Simulation summary

According to PBE, Cl4 Ni1 Pb1 in C2/m (remark: another spin order may be lower) has a net magnetic moment of 2.00 μB per formula unit.
According to r2SCAN, Pt3 Th7 in P6₃mc has a total magnetic moment of 0.00 μB per formula unit.
At the r2SCAN level, Y3NiGa2 in Pnma shows a magnetic moment per formula unit of 0.34 μB.
According to r2SCAN+rVV10, Bi2 Hg1 O4 in P1̄ has a magnetic moment of 0.00 μB/formula unit.
At the r2SCAN+rVV10 level, C2 O5 Rh1 in P2₁/c shows a net magnetic moment of 0.00 μB per formula unit.
At the HSE06 level, Ag1 Cu1 Si1 Te4 Zn1 in I4̄ shows a net moment of 0.00 μB/formula unit.
At the r2SCAN+rVV10 level, Rb2LiAlH6 in P-3m1 shows a magnetic moment per formula unit of 0.00 μB.
According to r2SCAN, Bi1 O6 Pa1 Ra2 in R3̄ has a net magnetic moment per f.u. of 0.00 μ_B.
According to PBEsol, Mn2PBr in R-3m has a magnetic moment per formula unit of 0.00 μB.
According to r2SCAN, Ge2 U1 Zn1 in P4/mmm has a total magnetic moment of 0.00 μB/formula unit.
At the HSE06 level, Ba2Sr2TiCoO8 in Amm2 (remark: another spin order may be lower) shows a total spin moment of 1.00 μB per formula unit.
According to r2SCAN, Th2CN in R-3m has a net moment per formula unit of 0.00 μB.
According to PBE, Al2 Ni1 Ti1 in I4/mmm (remark: doubtful; another spin order may be lower) has a total magnetic moment of 1.06 μB per formula unit.
According to vdW-DF-C09, SbFeO3 in R3m (remark: not the ground state) has a total spin moment per formula unit of 3.35 μB.
According to r2SCAN, C1 Co1 Fe2 Mg1 in P4/mmm has a net magnetic moment per f.u. of 0.00 μ_B.
According to r2SCAN, YIr2B2 in Fddd has a total magnetic moment of 0.00 μB per formula unit.